SrAgGa2Ge [Imm2, orthorhombic]; DFT-r2SCAN; V_zz at the Sr nucleus 1.79 ×10²¹ V/m²; η_Q(Sr) 0.18; magnitude of C_Q(Sr) 13.2 MHz; highest zero-field quadrupole resonance frequency of the Sr nuclei 2.19 MHz; V_zz at the Ag nucleus -5.74 ×10²¹ V/m²; η_Q(Ag) 0.49
Sc5SiS4 [I4/m, tetragonal]; DFT-r2SCAN; V_zz at the Si nucleus 0.91 ×10²¹ V/m²; η_Q(Si) 0.00; V_zz at the S nucleus 0.55 ×10²¹ V/m²; η_Q(S) 0.78; magnitude of C_Q(S) 0.918 MHz; highest zero-field quadrupole resonance frequency of the S nuclei 0.504 MHz
CaCuTi(PO4)3 [R3c]; DFT-r2SCAN; V_zz at the Ca nucleus -5.47 ×10²¹ V/m²; η_Q(Ca) 0.00; magnitude of C_Q(Ca) 5.39 MHz; highest zero-field quadrupole resonance frequency of the Ca nuclei 1.16 MHz; V_zz at the Cu nucleus 0.95 ×10²¹ V/m²; η_Q(Cu) 0.00
Sc5AgAl4 [P4/mmm, tetragonal]; DFT-r2SCAN; V_zz at the Ag nucleus -1.18 ×10²¹ V/m²; η_Q(Ag) 0.00
Cs2NbSe2S [C2/m, monoclinic]; r2SCAN+rVV10; V_zz at the Nb nucleus -9.62 ×10²¹ V/m²; η_Q(Nb) 0.82; magnitude of C_Q(Nb) 74.4 MHz; highest zero-field quadrupole resonance frequency of the Nb nuclei 11.7 MHz; V_zz at the S nucleus -2.09 ×10²¹ V/m²; η_Q(S) 0.28
TlAgZrF6 [P312, trigonal]; DFT-r2SCAN; V_zz at the Tl nucleus 1.21 ×10²¹ V/m²; η_Q(Tl) 0.02; V_zz at the Ag nucleus 3.60 ×10²¹ V/m²; η_Q(Ag) 0.01; V_zz at the Zr nucleus 2.53 ×10²¹ V/m²; η_Q(Zr) 0.00
FrKPo2 [P-6m2, hexagonal]; r2SCAN+rVV10; V_zz at the Fr nucleus -4.72 ×10²¹ V/m²; η_Q(Fr) 0.00; V_zz at the K nucleus 0.22 ×10²¹ V/m²; η_Q(K) 0.00; magnitude of C_Q(K) 0.317 MHz; highest zero-field quadrupole resonance frequency of the K nuclei 0.158 MHz
LaTi4Se8 [R-3m, rhombohedral]; DFT-r2SCAN; V_zz at the La nucleus -7.26 ×10²¹ V/m²; η_Q(La) 0.00; magnitude of C_Q(La) 36.2 MHz; highest zero-field quadrupole resonance frequency of the La nuclei 7.75 MHz
NaMgInCl6 [P-31c, trigonal]; r2SCAN+rVV10; V_zz at the Na nucleus -0.112 ×10²¹ V/m²; η_Q(Na) 0.00; magnitude of C_Q(Na) 0.283 MHz; highest zero-field quadrupole resonance frequency of the Na nuclei 0.141 MHz; V_zz at the Mg nucleus 0.067 ×10²¹ V/m²; η_Q(Mg) 0.00
ZrCr5P3 [P2_1/m, monoclinic]; DFT-r2SCAN; V_zz at the Zr nucleus -4.14 ×10²¹ V/m²; η_Q(Zr) 0.01; magnitude of C_Q(Zr) 17.6 MHz; highest zero-field quadrupole resonance frequency of the Zr nuclei 5.28 MHz
La2Rh4PtAs3 [P-4m2]; DFT-r2SCAN; V_zz at the La nucleus 4.10 ×10²¹ V/m²; η_Q(La) 0.04; magnitude of C_Q(La) 20.4 MHz; highest zero-field quadrupole resonance frequency of the La nuclei 4.37 MHz
C15H18Br3ClO3 [C2, monoclinic]; r2SCAN+rVV10; V_zz at the Cl nucleus 34.9 ×10²¹ V/m²; η_Q(Cl) 0.02; magnitude of C_Q(Cl) 69.0 MHz; highest zero-field quadrupole resonance frequency of the Cl nuclei 34.5 MHz
Rb2ZnSe2 [Ibam, orthorhombic]; r2SCAN+rVV10; V_zz at the Rb nucleus -2.58 ×10²¹ V/m²; η_Q(Rb) 0.72; magnitude of C_Q(Rb) 8.32 MHz; highest zero-field quadrupole resonance frequency of the Rb nuclei 4.51 MHz; V_zz at the Zn nucleus -1.12 ×10²¹ V/m²; η_Q(Zn) 0.68
RaCmCl5 [C2/c]; r2SCAN+rVV10; V_zz at the Ra nucleus 8.21 ×10²¹ V/m²; η_Q(Ra) 0.61
TiTaCAs [P-6m2]; DFT-r2SCAN; V_zz at the Ti nucleus 0.18 ×10²¹ V/m²; η_Q(Ti) 0.00; magnitude of C_Q(Ti) 1.06 MHz; highest zero-field quadrupole resonance frequency of the Ti nuclei 0.227 MHz; V_zz at the Ta nucleus 0.89 ×10²¹ V/m²; η_Q(Ta) 0.00
MnAuTe4 [P2/m, monoclinic]; r2SCAN+rVV10; V_zz at the Mn nucleus -0.42 ×10²¹ V/m²; magnitude of C_Q(Mn) 3.37 MHz; highest zero-field quadrupole resonance frequency of the Mn nuclei 1.00 MHz